First-principles data

When orthorhombic MoNb11 (Immm) is calculated with HSE12s, the unit cell volume (24 atoms) is 422.6 Å³.

We ran MACE-MPA-0 (machine-learned potential) on hexagonal BiGaNi3 (P-6m2) and found that its unit cell volume is 78.88 Å³ and its number of formula units Z is 1.

We ran GGA-PBE on orthorhombic PbHgSSe (Pmm2) and found that its unit cell volume (Z = 1) is 134.1 Å³.

We ran HSE06 hybrid DFT on MgPbZn2Te4 (Amm2) and found that its unit cell volume (16 atoms) is 552.1 Å³ and its volume per atom is 34.50 Å³.